Crystal  Space group  System  Theory  Threshold energy for strong absorption (10 per micrometer) [eV]  Spectral reflectance at 589 nm [%]  n at 589 nm  Extinction coefficient at 589 nm  n at 193 nm  Extinction coefficient at 193 nm  measured
Mg2PN3  Cmc21  -  GGA-PBEsol  4.931  13.62  2.170  0.000  2.585  0.934  -
P4Rh4SSe3  R3, rhombohedral  -  mBJ  2.059  49.24  5.626  0.654  1.641  2.279  -
Al3BInP5  R3m, rhombohedral  -  HSE06  3.602  25.47  3.036  0.058  2.249  3.080  -
LuN4O2Ta2Y  Fmm2, orthorhombic  -  mBEEF  1.921  31.86  3.465  0.634  2.111  1.410  -
BaCl6Ni  R-3m, rhombohedral  -  WC  0.854  22.02  1.461  1.199  2.148  0.454  -
BaFeO6Sb  P312, trigonal  -  HSE06  3.326  15.61  2.307  0.000  1.380  0.979  -
AgAlBaF6  P312, trigonal  6 GPa  HSE06  8.582  3.566  1.466  0.000  1.568  0.012  -
AsKSr  P4/nmm, tetragonal  using the KSrSb cell parameters  HSE06  2.267  23.65  2.855  0.310  0.723  0.978  -
Cu2ZnGeS2Te2  P1  -  HSE06  1.795  32.70  3.412  0.901  2.128  1.934  -
ZnS  P63/mmc  -  r²SCAN  3.526  16.56  2.373  0.000  2.214  1.539  ZnS (phase not stated): refractive index = 2.26 (at 3000 nm)
AgCa2CuF2S2  P-4m2, tetragonal  -  evGW0@r2SCAN  4.155  16.47  2.366  0.000  2.386  1.568  -
Bi3PRh4S4  R3, rhombohedral  -  HSE06  1.601  49.68  4.808  2.117  1.685  2.223  -
BiBrPo  P3m1, trigonal  under uniaxial strain of +3% in the [11-20] direction  r2SCAN+D3(BJ)  1.853  41.84  4.506  0.821  0.657  1.207  -
AsMg2N3  Cmc2_1, orthorhombic  applied [100]–[001] shear of +3.38%  HLE17  4.369  13.20  2.141  0.000  2.626  0.715  -
NO5V  P4/nmm, tetragonal  -  DD-RSH-CAM  4.657  12.57  2.099  0.000  2.454  0.666  -
orthorhombic Br3CsPb  -  -  HSE06  4.636  11.45  2.022  0.000  1.767  1.514  -
Ca4F4STe  Cmmm, orthorhombic  under uniaxial strain of +2.4% in the [010] direction  HSE06  3.994  12.65  2.104  0.000  2.184  1.852  -
LaMoN3  Ama2, orthorhombic  using the YMoN3 cell parameters  GW (G0W0@r2SCAN)  3.005  25.51  3.041  0.001  2.378  1.647  -
Ag4SSe4Si2Te  Cm, monoclinic  SL with (m, n) = (1, 1)  r²SCAN  2.146  30.03  3.370  0.410  1.992  1.647  -
HNaTe  P4/nmm, tetragonal  -  r2SCAN+D3(BJ)  4.087  13.25  2.145  0.000  1.474  2.167  -
AsB4P2Sb  P3m1, trigonal  -  HSE06  3.766  26.69  3.137  0.005  3.478  3.816  -
CsFeO6I  P312  at 5 GPa  M08-SO  6.211  7.561  1.758  0.000  1.952  0.331  -
CdO7Si2Sn  C2, monoclinic  -  r²SCAN  5.424  7.788  1.774  0.000  1.970  0.360  -
cubic KO3Ta  -  As_Ta, x_As = 25%  TASK  4.374  12.91  2.122  0.000  1.878  1.186  -
AuKO8Se2  P-1, triclinic  -  HSE06  4.330  9.099  1.864  0.000  2.332  0.710  -